Calculated properties

Cu3Nb2O8 (P-1)
functional: DFT-r2SCAN
elastic constant (C11): 162 GPa
elastic constant (C12): 74.4 GPa
elastic constant (C13): 73.6 GPa
elastic constant (C22): 89.4 GPa
elastic constant (C23): 54.0 GPa
elastic constant (C33): 142 GPa

Cd3O2Cl2 (P21/c)
functional: DFT-r2SCAN
elastic constant (C11): 97.4 GPa
elastic constant (C12): 57.0 GPa
elastic constant (C13): 54.4 GPa
elastic constant (C22): 111 GPa
elastic constant (C23): 67.5 GPa
elastic constant (C33): 111 GPa

C4H6CuO5 (Pmn21)
functional: r2SCAN+rVV10 and HSE06
elastic constant (C44): 14.7 GPa
elastic constant (C55): 16.2 GPa
elastic constant (C66): 10.9 GPa

FeTh2Se5 (C2/c)
functional: DFT-r2SCAN
elastic constant (C46): 0.0 GPa

Sc3Mg4Al (Immm)
functional: DFT-r2SCAN
elastic constant (C44): 14.2 GPa
elastic constant (C55): 53.5 GPa
elastic constant (C66): 61.2 GPa

AgZnAl4 (C2/m)
functional: DFT-r2SCAN
elastic constant (C11): 147 GPa
elastic constant (C12): 81.0 GPa
elastic constant (C13): 65.2 GPa
elastic constant (C22): 151 GPa
elastic constant (C23): 48.2 GPa
elastic constant (C33): 171 GPa

Ca2FeReO6 (P21/c)
functional: r2SCAN+U
elastic constant (C11): 209 GPa
elastic constant (C12): 109 GPa
elastic constant (C13): 97.3 GPa
elastic constant (C22): 215 GPa
elastic constant (C23): 109 GPa
elastic constant (C33): 278 GPa

CaGa2As2O7 (R32)
functional: DFT-r2SCAN
elastic constant (C11): 141 GPa
elastic constant (C12): 76.6 GPa
elastic constant (C13): 30.9 GPa
elastic constant (C33): 101 GPa
elastic constant (C44): 13.9 GPa
elastic constant (C14): 5.9 GPa